First-principles data

Calculations on water (#102) with r2SCAN+rVV10 yield a cell volume V of 36.48 Å³ and a number of atoms in the cell of 6.

Calculations on ordered In$_{0.75}$Al$_{0.25}$As$_{0.75}$Sb$_{0.25}$ (#25) with PET-MAD-S 1.6 (machine-learned potential) yield a cell volume V of 226.6 Å³ and a number of atoms in the cell of 8.

Calculations on K2HfO3 (Pnma) with DFT (r2SCAN) yield a cell volume V (24 atoms) of 422.2 Å³ and a volume per atom of 17.59 Å³.

Calculations on Nb$_{2}$Se$_{5}$ (niobium selenide) (#12) with r2SCAN+rVV10 yield a cell volume V (56 atoms) of 1281 Å³.

With DFT (r2SCAN), we obtain for Br4 Gd2 O2 Sn1 (#164) a cell volume V (Z = 1) of 235.3 Å³.

Calculations on TaWGe4 (P4/mmm) with RPBE yield a cell volume V (6 atoms) of 97.00 Å³ and a volume per atom of 16.17 Å³.

With PET-OMAD-S (machine-learned potential), we obtain for Al3 As3 Ga1 P1 (#8) a cell volume V of 355.3 Å³ and a number of formula units Z of 2.

Calculations on iridium monosilicide (#14) with DFT (r2SCAN) yield a cell volume V (8 atoms) of 110.3 Å³.

Calculations on intermetallic LaPtAuAl$_{5}$ (#44) with DFT-PBEsol yield a cell volume V of 299.1 Å³ and a number of atoms in the cell of 16.

Calculations on Ge1 S3 Se1 Zr1 (#36) with DFT (LDA) yield a cell volume V (24 atoms) of 497.4 Å³.

With DFT (r2SCAN), we obtain for intermetallic Fe$_{5}$NiRh$_{3}$Ga (#38) a cell volume V of 255.6 Å³ and a number of formula units Z of 2.

With HSE12s+SOC, we obtain for TiW$_{2}$C$_{2}$ (titanium tungsten carbide) (#71) a cell volume V of 115.2 Å³ and a number of formula units Z of 2.

Calculations on GdInO$_{2}$ (gadolinium indium oxide) (#166) with DFT (r2SCAN) yield a cell volume V (hexagonal axes) of 206.4 Å³ and a number of formula units Z of 3.

With rigid-ion Morse (force field), we obtain for SZO (#74) a cell volume V (20 atoms) of 282.0 Å³.

Calculations on Pb5STe2Se2 (Imm2) with DFT-PBEsol yield a cell volume V (20 atoms) of 597.6 Å³ and a volume per atom of 29.88 Å³.

Calculations on N1 P1 Sc2 (#166) with DFT (LDA) yield a cell volume V (hexagonal axes, Z = 3) of 166.9 Å³.

With DFT (r2SCAN), we obtain for N2 O1 Zr2 (#12) a cell volume V (20 atoms) of 294.9 Å³.

With DFT (r2SCAN), we obtain for ordered Ba$_{0.5}$Ca$_{0.5}$ZnSn (#164) a cell volume V (6 atoms) of 167.6 Å³.

Calculations on Ga1 O7 Ra3 Sb1 (#107) with DFT (r2SCAN) yield a cell volume V of 383.5 Å³, a number of formula units Z of 2 and a volume per atom of 15.98 Å³.

With rev-vdW-DF2, we obtain for Tl$_{2}$PtBr$_{4}$ (thallium platinum bromide) (#65) a cell volume V of 463.5 Å³ and a number of formula units Z of 2.

With MACE-MPA-0 (machine-learned potential), we obtain for B20 rhodium germanide a cell volume V of 120.4 Å³ and a number of atoms in the cell of 8.

Calculations on intermetallic Sm$_{2}$Ni$_{2}$In (#65) with DFT (r2SCAN) yield a cell volume V of 212.2 Å³ and a number of formula units Z of 2.

With SevenNet-l3i5 (machine-learned potential), we obtain for intermetallic InCuSn$_{2}$ (#51) a cell volume V (8 atoms) of 199.3 Å³.

Calculations on Pb3CdSeTe3 (Amm2) with GFN1-xTB (tight binding) yield a cell volume V of 462.1 Å³ and a number of formula units Z of 2.